Computed values

## Ca2Al2O5 (dicalcium aluminate) in Fmmm, orthorhombic, Li_Ca center, in the growth that favours it most
r²SCAN with HSE06 band edges results
remark: further charges may be stable
formation energy with the Fermi level at midgap: 0.14 eV